We ran LDA on MnCo2Mg3 in P4/mmm, no. 123 (on the lattice of MnCo2Tl3) and found that its DOS near EF (about ±0.2 eV) is 1.041 states/eV per atom, its spin polarization around the Fermi energy is -66.38 % and its maximum site-projected spin moment is 4.421 μ_B.
When NbW2C in Cmcm, no. 63 is calculated with vdW-DF3-opt1, the DOS near EF (about ±0.2 eV) is 0.587 states/eV per atom.
When FeRh2Al4 in I4/mmm, no. 139 is calculated with vdW-DF, the DOS near EF (about ±0.2 eV) is 0.409 states/eV per atom.
When FeB-type HfSi is calculated with rSCAN, the DOS near EF (about ±0.2 eV) is 0.209 states/eV per atom.
We ran GGA-PBEsol on SnTe in I4_1md, no. 109 and found that its DOS near EF (about ±0.2 eV) is 0.601 states/eV per atom and its average electron speed at the Fermi level is 4.325 10⁵ m/s.
When Ti2Ir7 in Fmmm, no. 69 is calculated with LDA, the DOS near EF (about ±0.2 eV) is 1.061 states/eV per atom.
We ran rVV10 on LaY4 in I4/m, no. 87 and found that its DOS near EF (about ±0.2 eV) is 1.712 states/eV per atom.
We ran HISS+SOC on LaPdSi in P-6m2, no. 187 (-1.2% uniaxial strain along [1-100]) and found that its DOS near EF (about ±0.2 eV) is 0.494 states/eV per atom, its average electron speed at the Fermi level is 5.655 10⁵ m/s, its strain energy is 0.850 meV/atom and its longitudinal stress in uniaxial tension (+) or compression (−) is -1.007 GPa.
When Y4ScAg5 in P4/mmm, no. 123 is calculated with HSE06, the DOS near EF (about ±0.2 eV) is 0.519 states/eV per atom.
When ordered Mg0.5Cd0.5Cu in Fm-3m, no. 225 is calculated with MS2, the DOS near EF (about ±0.2 eV) is 0.266 states/eV per atom and the average electron speed at the Fermi level is 12.62 10⁵ m/s.
We ran r²SCAN on LiIrPb2O6 in R3 and found that its DOS near EF (about ±0.2 eV) is 0.407 states/eV per atom, its Hill shear modulus is 35.52 GPa, its aggregate Young's modulus Y (VRH) is 91.05 GPa, its c11 is 167.1 GPa, its c12 is 73.01 GPa and its c13 is 39.82 GPa.
When Pt3Ni5 in R-3m, no. 166 (at 2.5 GPa) is calculated with r²SCAN, the DOS near EF (about ±0.2 eV) is 0.895 states/eV per atom, the spin polarization around the Fermi energy is -63.26 % and the maximum site-projected spin moment is 0.984 μ_B.
We ran mBEEF on Mn2B2Si in Cmmm, no. 65 and found that its DOS near EF (about ±0.2 eV) is 0.311 states/eV per atom.
When ordered ZrTiGe0.5Si0.5 in P4mm, no. 99 (+2% biaxial strain in the (001) plane) is calculated with LDA (VWN), the DOS near EF (about ±0.2 eV) is 0.921 states/eV per atom.
We ran BEEF-vdW on a (010)-oriented surface of Sc5HfN6 in C2/m, no. 12 (14.2 Å film) and found that its DOS near EF (about ±0.2 eV) is 0.189 states/eV per atom.
We ran LDA on TaW6Al in R-3m, no. 166 and found that its DOS near EF (about ±0.2 eV) is 0.628 states/eV per atom.